Simulation summary

| crystal | space group | functional | result |
|---|---|---|---|
| Ca$_2$RhAu$_3$Ga$_4$ | P$\bar{4}$m2 | DFT (r2SCAN) | calcium electric field gradient (V$_{zz}$) 0.97 ×10²¹ V/m²; EFG asymmetry parameter η at the Ca site 0.29; Ca quadrupolar coupling constant C$_Q$ (absolute value) 0.955 MHz; frequency of the uppermost Ca NQR line 0.203 MHz |
| HfRhZn$_3$ | P2$_1$/m | DFT (r2SCAN) | hafnium electric field gradient (V$_{zz}$) -18.4 ×10²¹ V/m²; EFG asymmetry parameter η at the Hf site 0.77; Hf quadrupolar coupling constant C$_Q$ (absolute value) 1501 MHz; frequency of the uppermost Hf NQR line 301 MHz; rhodium electric field gradient (V$_{zz}$) 5.84 ×10²¹ V/m²; EFG asymmetry parameter η at the Rh site 0.83 |
| NbFe$_2$Pt$_9$ | P4/mmm | DFT (r2SCAN) | niobium electric field gradient (V$_{zz}$) -0.12 ×10²¹ V/m²; Nb quadrupolar coupling constant C$_Q$ (absolute value) 0.905 MHz; frequency of the uppermost Nb NQR line 0.147 MHz; iron electric field gradient (V$_{zz}$) 1.44 ×10²¹ V/m² |
| Fr2KNbTe4 | I-42m | r2SCAN+rVV10 | francium electric field gradient (V$_{zz}$) -22.6 ×10²¹ V/m²; EFG asymmetry parameter η at the Fr site 0.58; potassium electric field gradient (V$_{zz}$) -2.31 ×10²¹ V/m²; EFG asymmetry parameter η at the K site 0.00; K quadrupolar coupling constant C$_Q$ (absolute value) 3.37 MHz; frequency of the uppermost K NQR line 1.69 MHz |
| V$_2$FeCoIr$_2$Al$_2$ | P$\bar{4}$m2 | DFT (r2SCAN) | aluminum electric field gradient (V$_{zz}$) -0.31 ×10²¹ V/m²; EFG asymmetry parameter η at the Al site 0.85; Al quadrupolar coupling constant C$_Q$ (absolute value) 1.09 MHz; frequency of the uppermost Al NQR line 0.295 MHz |
| YPdIn$_4$ | Cmcm | DFT (r2SCAN) | yttrium electric field gradient (V$_{zz}$) 5.56 ×10²¹ V/m²; EFG asymmetry parameter η at the Y site 0.46; palladium electric field gradient (V$_{zz}$) 2.40 ×10²¹ V/m²; EFG asymmetry parameter η at the Pd site 0.29; Pd quadrupolar coupling constant C$_Q$ (absolute value) 38.3 MHz; frequency of the uppermost Pd NQR line 11.3 MHz |
| SrIrAl$_4$ | Pmma | DFT (r2SCAN) | strontium electric field gradient (V$_{zz}$) -4.73 ×10²¹ V/m²; EFG asymmetry parameter η at the Sr site 0.96; Sr quadrupolar coupling constant C$_Q$ (absolute value) 34.9 MHz; frequency of the uppermost Sr NQR line 5.35 MHz |
| Ba$_2$MgSn$_6$ | P$\bar{3}$m1 | DFT (r2SCAN) | barium electric field gradient (V$_{zz}$) -2.05 ×10²¹ V/m²; EFG asymmetry parameter η at the Ba site 0.00; Ba quadrupolar coupling constant C$_Q$ (absolute value) 11.7 MHz; frequency of the uppermost Ba NQR line 5.84 MHz; magnesium electric field gradient (V$_{zz}$) -0.79 ×10²¹ V/m²; EFG asymmetry parameter η at the Mg site 0.00 |
| CaPuF$_6$ | R$\bar{3}$m | r2SCAN+U | calcium electric field gradient (V$_{zz}$) -0.24 ×10²¹ V/m²; EFG asymmetry parameter η at the Ca site 0.00; Ca quadrupolar coupling constant C$_Q$ (absolute value) 0.241 MHz; frequency of the uppermost Ca NQR line 0.052 MHz; fluorine electric field gradient (V$_{zz}$) 4.90 ×10²¹ V/m²; EFG asymmetry parameter η at the F site 0.07 |
| Y$_2$MgRh$_4$Sn$_3$ | P$\bar{4}$m2 | DFT (r2SCAN) | yttrium electric field gradient (V$_{zz}$) 3.42 ×10²¹ V/m²; EFG asymmetry parameter η at the Y site 0.12; magnesium electric field gradient (V$_{zz}$) -0.32 ×10²¹ V/m²; EFG asymmetry parameter η at the Mg site 0.00; Mg quadrupolar coupling constant C$_Q$ (absolute value) 1.52 MHz; frequency of the uppermost Mg NQR line 0.456 MHz |
| DyFe2Ge2 | No. 139 | DFT (r2SCAN) | iron electric field gradient (V$_{zz}$) -0.21 ×10²¹ V/m²; EFG asymmetry parameter η at the Fe site 0.00; germanium electric field gradient (V$_{zz}$) 6.54 ×10²¹ V/m²; EFG asymmetry parameter η at the Ge site 0.00; Ge quadrupolar coupling constant C$_Q$ (absolute value) 31.0 MHz; frequency of the uppermost Ge NQR line 5.16 MHz |
| V$_6$C$_2$N | P$\bar{3}$1m | DFT (r2SCAN) | nitrogen electric field gradient (V$_{zz}$) -0.13 ×10²¹ V/m²; EFG asymmetry parameter η at the N site 0.00; N quadrupolar coupling constant C$_Q$ (absolute value) 0.063 MHz; frequency of the uppermost N NQR line 0.047 MHz |